Calculated properties

Compound; Symmetry; System; Functional; Result
monoclinic SnGeSSe; P2₁/m; -1% (001) biaxial strain; r2SCAN+rVV10; "energy relative to the unstrained cell 1.560 meV/atom; mean in-plane stress, positive in tension -0.943 GPa"
P21/m TiS3(001) on F-43m SiC(110); -; -; r2SCAN+rVV10 with HSE06 band edges; "valence offset (film less substrate) 0.91 eV; conduction offset (film less substrate) -0.23 eV"
LiBa4CuO4(CO3)2; I-42m; -; r²SCAN; "mean phonon frequency (Li) 240 cm-1; mean phonon frequency (Ba) 107 cm-1; mean phonon frequency (Cu) 277 cm-1; mean phonon frequency (C) 995 cm-1; mean phonon frequency (O) 427 cm-1"
tetragonal Sc₃ZrZn₄; P4/mmm; -; r²SCAN; "permittivity at 633 nm (ε1) 3.2; permittivity at 633 nm (ε2) 20"
orthorhombic RuIr₃; Pmmm; -; r²SCAN; "lattice constant a 2.712 Å; lattice constant b 3.834 Å; lattice constant c 5.426 Å; density 19.95 g/cm³; mean distance to the nearest neighbour 2.694 Å"
triclinic Sc₄Ti₃O₁₂; P1̄; -; r2SCAN shifted to the HSE06 gap; "refractive index at long wavelengths 2.19; electronic permittivity 4.80; refractive index at 589 nm 2.25; birefringence at long wavelengths 0.073; birefringence at 589 nm 0.081; Abbe number 27"
tetragonal Hg₂Cd₂ZnSe₅; I4̄m2; -; GW (G0W0@HSE06); "computed least direct gap 1.06 eV; quasiparticle weight at valence top 0.75; quasiparticle weight at conduction bottom 0.78; computed band gap with spin-orbit coupling 0.97 eV; computed least direct gap with spin-orbit coupling 0.97 eV"
triclinic K₂TlRuBr₆; P1̄; -; HSE; sizes of the largest moments within atomic spheres (Ru) 0.82 μB